formula	cell volume (measured) [Å³]
BaTiO3 (tetragonal, P4mm, Z = 1)	63.84